DFT results

hexagonal La(0001)/Mg2PN3(100) interface
functional: r2SCAN+rVV10
minimum interfacial distance: 2.47 Å
interface dipole potential step ΔV: 1.48 eV

PrCd(100)/PbZrO3(001) interface
functional: r2SCAN+rVV10
minimum interfacial distance: 2.39 Å
interface dipole potential step ΔV: 0.162 eV

I4/mmm In(110) on R-3c LaAlO3(01-12)
functional: r2SCAN+rVV10
minimum interfacial distance: 2.18 Å

PdCu3(111)/Cr2O3(0001) interface
functional: r2SCAN+rVV10
minimum interfacial distance: 2.24 Å
interface dipole potential step ΔV: 1.40 eV

hexagonal NbN(10-10)/SrTe(100) interface
functional: r2SCAN+rVV10
minimum interfacial distance: 2.98 Å
interface dipole potential step ΔV: 1.12 eV

BaNb7O9(001)/P2O5(100) interface
functional: r2SCAN+rVV10
minimum interfacial distance: 2.65 Å
interface dipole potential step ΔV: -4.12 eV

P6/mmm YSi2(10-11) on P42/mnm SnO2(100)
functional: r2SCAN+rVV10
minimum interfacial distance: 1.65 Å
interface dipole potential step ΔV: -1.91 eV

ZnSnP2(101)/CuInSe2(101) interface, fit 2
functional: r2SCAN+rVV10
minimum distance across the interface: 2.18 Å

Pm-3m RuAl(100) on P63/mmc InGaO3(11-20)
functional: r2SCAN+rVV10
minimum interfacial distance: 2.06 Å
interface dipole potential step ΔV: 0.495 eV

SiO2(110) (I-42d)/Sc2O3(100) interface, fit 3
functional: r2SCAN+rVV10
minimum interfacial distance: 1.63 Å

NbRh3(110)/trigonal Si3N4(10-10) interface
functional: r2SCAN+rVV10
minimum interfacial distance: 2.12 Å
interface dipole potential step ΔV: -1.52 eV

AuSn(10-11)/RuSi(100) interface
functional: r2SCAN+rVV10
minimum interfacial distance: 2.54 Å

CoSi(100)/Bi2Te2Se(0001) interface
functional: r2SCAN+rVV10
minimum interfacial distance: 2.52 Å

Cu2GeS3(010)/MgSc2S4(110) interface
functional: r2SCAN+rVV10
minimum interfacial distance: 2.22 Å

Fm-3m TaN(100) on I41md NbAs(001)
functional: r2SCAN+rVV10
minimum interfacial distance: 2.23 Å

R-3c NaNO3(0001) on P42/mnm GeO2(101)
functional: r2SCAN+rVV10
minimum interfacial distance: 2.04 Å